Computed values

We ran G₀W₀@r2SCAN on cubic In3S4 [Fd-3m, #227] and found that its quasiparticle band narrowing at the Fermi energy (G₀W₀ on top of r²SCAN) is -7 %, its occupied bandwidth from G₀W₀ on top of r²SCAN is 2.04 eV and its G0W0 quasiparticle weight at the Fermi level (r2SCAN starting point) is 0.68.